| Formula | Symmetry | Functional | Remark | Result |
|---|---|---|---|---|
| TiBiS2 | P-6m2 | DFT (LDA) | - | magnetic moment 0.00 μB per formula unit |
| orthorhombic RhSn12Ge3O31Cl | Fmm2, no. 42 | hybrid DFT (HSE06) | - | total spin moment 0.00 μB/formula unit |
| Ti15IrS32 | R3m | DFT (r2SCAN) | - | net magnetic moment 0.00 μB/formula unit |
| MoCoAl | F-43m | DFT (r2SCAN) | - | magnetic moment per formula unit 0.00 μB |
| Ba3Eu3C2Bi2 | P63/mmc | PBE+U | another spin order may be lower | net magnetic moment 19.2 μB/formula unit |
| rhombohedral Pb4Y3F17 | R-3, no. 148 | r2SCANh | - | net moment 0.00 μB per formula unit |
| K4BaU3O12 | Im-3m | r2SCAN+rVV10 | - | net magnetic moment 0.00 μB/formula unit |
| trigonal Mn2PtO6 | P321, no. 150 | r2SCAN+U | - | total magnetic moment per formula unit 0.00 μB |
| tetragonal Li3La2BiTe2O12 | I4122, no. 98 | DFT (r2SCAN) | - | total spin moment per formula unit 0.00 μB |
| monoclinic BiCrBPTe6 | P21, no. 4 | r2SCAN+rVV10 | the magnetic order is undecided | magnetic moment 3.34 μB per formula unit |
| monoclinic Bi3GaSe6 | C2, no. 5 | r2SCAN+rVV10 | - | total spin moment 0.00 μB/formula unit |
| cubic Li6BeO4 | Fd-3m, no. 227 | DFT (r2SCAN) | - | magnetic moment 0.00 μB per formula unit |